Calculated properties

Q: What does r2SCAN give for CsNaPbF6 in No. 149?
A: The atomic volume is 21.4 Å³ per atom.

Task: estimate the PET-MAD-S 1.6+D3(BJ) (machine-learned potential) result for Sn2PbSiO8 in No. 65.
Answer: atomic volume 11.3 Å³ per atom

Q: What does r2SCAN give for Ca2Rh in No. 140?
A: The atomic volume is 25.7 Å³ per atom.

Task: estimate the PET-OMAD-S (machine-learned potential) result for Cs2PdS2 in No. 71.
Answer: atomic volume 27.9 Å³ per atom